First-principles data

## Hf2SnNbO8 in Cmm2, #35
DFT-PBEsol results
remark: without LO-TO splitting
maximum zone-center phonon frequency (no LO-TO splitting): 751 cm^-1